Calculated properties

Rh6ZrSc (space group P6_3/mmc, no. 194) by DFT-r2SCAN → ratio of absorption cross-section to particle volume for a small sphere suspended in water at wavelengths of 400 to 700 nm 13 μm²/μm³, ratio of absorption cross-section to particle volume for a small sphere suspended in water at wavelengths of 700 to 1350 nm 3.1 μm²/μm³
Pr2(HPO3)3·H2O (space group P2_1/c, no. 14), Hf-on-Pr substitution, 4e (0.09, 0.21, 0.46), μ_i from equilibrium with the host's decomposition phases by r²SCAN with HSE06 band edges → formation energy (charge +1, Fermi level at VBM) -2.54 eV, formation energy (charge 0, Fermi level at VBM) 3.27 eV, formation energy (charge -1, Fermi level at VBM) 7.71 eV, formation energy (charge -2, Fermi level at VBM) 14.39 eV, formation energy (charge -3, Fermi level at VBM) 20.12 eV
β-ReO2, (023) slab by DFT-r2SCAN → surface energy γ 2.03 J/m2
V3AsTe3 (space group P6_3/m, no. 176), (11-20) slab, terminated by Te over Te, VTe and V, from the bulk band edges by DFT-HSE06 → conduction band minimum below the vacuum level 5.23 eV